r²SCAN gives Ni5Fe4S4 (space group I4/m, tetragonal) a K0 of 91 GPa.
PET-OMAD-S (machine-learned potential) gives ScPt2Al3 (space group P6/mmm, hexagonal) a K0 of 134 GPa.
r²SCAN predicts that Mg3IrAl3Ge2 (space group P-62m, hexagonal) has a K0 of 88 GPa.
r²SCAN predicts that SrCa2TeO6 (space group P21/c, monoclinic) has a K0 of 108 GPa.
r2SCAN+U+rVV10 predicts that CsWBr6 (space group R3m, rhombohedral) has a K0 of 11 GPa.